DFT results

compound, symmetry, functional, result
CsCd4Bi3, #123, HSE06, unit-cell volume (Z = 1) 277.1 Å³
K2MnI3Cl3, #42, PET-OMat-S (machine-learned potential), unit-cell volume (Z = 4) 1243 Å³
Li2ZnSnSe4, I-4, r²SCAN+rVV10, unit-cell volume (Z = 2) 389.4 Å³
titanium aluminide, #187, PBEsol, unit-cell volume 32.43 Å³; number of formula units Z 1
Sc3TiTa3N8, #166, r2SCAN, "unit-cell volume (hexagonal axes, 45 atoms) 503.1 Å³; volume per atom 11.18 Å³"
MnRuRh2Ga2, #8, r2SCAN, unit-cell volume 325.5 Å³; number of atoms in the cell 24
Be2PdBr4Cl2, #12, optB86b-vdW, unit-cell volume 460.4 Å³; number of formula units Z 2
Ge5SnS5Se, P3m1, PBEsol, unit-cell volume 243.4 Å³; number of atoms in the cell 12; volume per atom 20.29 Å³
Tl3NbO4, #150, r2SCAN, unit-cell volume 359.7 Å³; number of atoms in the cell 16
Mg2Y3Al, #164, r2SCAN, unit-cell volume (6 atoms) 155.7 Å³
Pt5Se9Te, #8, r²SCAN+D3(BJ), unit-cell volume 638.2 Å³; number of formula units Z 2
Li2Bi2Se3S, #44, LDA, unit-cell volume (16 atoms) 358.3 Å³
GaAlS3, #12, PBEsol, unit-cell volume (20 atoms) 373.0 Å³
ScGe2SbTe5, #156, rVV10, unit-cell volume (Z = 1) 274.6 Å³
Na3LiBe2S4, Cm, PBEsol, unit-cell volume (20 atoms) 346.3 Å³
TaCoB3, #63, r2SCAN, unit-cell volume 172.0 Å³; number of formula units Z 4; volume per atom 8.600 Å³